Computed values

Within r²SCAN + SOC, CdCa2Br6 in C2/m, no. 12 is found to have a r2SCAN band gap with spin-orbit coupling of 3.65 eV.
C12H15ClN2OS in P-1, no. 2 was studied in r²SCAN + SOC, where its r2SCAN band gap with spin-orbit coupling equals 3.35 eV.
Ca3TeO6 (calcium orthotellurate) in P21/c, no. 14 was studied in r²SCAN + SOC, where its r2SCAN band gap with spin-orbit coupling equals 4.35 eV.
Within r²SCAN + SOC, MoW2Te4Se2 in P3m1, no. 156 is found to have a r2SCAN band gap with spin-orbit coupling of 0.00 eV.
Within r²SCAN + SOC, InScS2 in P63/mmc, no. 194 is found to have a r2SCAN band gap with spin-orbit coupling of 0.65 eV.
Within r²SCAN + SOC, BiHSe2O6 in Cmc21, no. 36 is found to have a r2SCAN band gap with spin-orbit coupling of 3.61 eV.
Within r²SCAN + SOC, Tl2HI2 in C2/m is found to have a r2SCAN band gap with spin-orbit coupling of 1.96 eV.
Within r²SCAN + SOC, MoBa2O3F4 in Cc, no. 9 is found to have a r2SCAN band gap with spin-orbit coupling of 3.63 eV.
InZnYSe3 in Cmcm, no. 63 was studied in r²SCAN + SOC, where its r2SCAN band gap with spin-orbit coupling equals 1.84 eV.
Within r²SCAN + SOC, C8H10N2OS in P-1 is found to have a r2SCAN band gap with spin-orbit coupling of 3.57 eV.
Within r²SCAN + SOC, PtCs4Te in P4/mmm, no. 123 is found to have a r2SCAN band gap with spin-orbit coupling of 1.18 eV.
Within r²SCAN + SOC, ZrCs2Br5Cl in I4mm, no. 107 is found to have a r2SCAN band gap with spin-orbit coupling of 3.01 eV.
Within r²SCAN + SOC, Zn7V3O19SH3 in P63mc, no. 186 is found to have a r2SCAN band gap with spin-orbit coupling of 3.01 eV.
TlCa2TaO6 in R3 was studied in r²SCAN + SOC, where its r2SCAN band gap with spin-orbit coupling equals 2.96 eV.
ThKF5 in C2/c, no. 15 was studied in r²SCAN + SOC, where its r2SCAN band gap with spin-orbit coupling equals 7.23 eV.
ZrK2TeO6 in Fm-3m, no. 225 was studied in r²SCAN + SOC, where its r2SCAN band gap with spin-orbit coupling equals 3.06 eV.